Calculated properties

With r2SCAN, we obtain for Pd2PtTl3 (space group P-3m1) a density of 14.64 g/cm³, an energy above competing phases of 141 meV/atom, a cohesive energy of 3.44 eV/atom and a states at Fermi level of 0.29 per eV per atom.
Calculations on O6ReRu (space group R-3) with r2SCAN yield a density of 6.41 g/cm³, an energy above competing phases of 57 meV/atom, a cohesive energy of 5.18 eV/atom and a states at Fermi level of 0.14 per eV per atom.
With r2SCAN+rVV10, we obtain for N2Te3Th2 (space group Immm) a density of 8.07 g/cm³, an energy above competing phases of 76 meV/atom and a cohesive energy of 5.72 eV/atom.
Calculations on In2Li (space group P-3m1) with r2SCAN yield a density of 5.75 g/cm³, an energy above competing phases of 85 meV/atom, a cohesive energy of 2.31 eV/atom and a states at Fermi level of 0.31 per eV per atom.